Computed values

Calculations on tetragonal FeTa₅ in P4/mmm with WC yield a total magnetic moment per formula unit of 0.43 μB.

Calculations on tetragonal MnCrSe₂ in P4/mmm with WC (remark: another spin order may be lower) yield a magnetic moment of 8.55 μB per formula unit.

With r2SCAN, we obtain for orthorhombic CoBO₃ in Ama2 a net magnetic moment of 0.00 μB/formula unit.

With revPBE, we obtain for cubic Rh₄CuCoO₈ in F-43m (remark: another spin order may be lower) a magnetic moment of 3.52 μB/formula unit.